Simulation summary

Calculations on MgZn3Se2Te2 in C2 with LDA+U (remark: doubtful: it includes the strain energy of another functional's geometry) yield an energy of mixing from Zn2SeTe and Mg2SeTe in the I-42d structure of 11.28 meV/atom.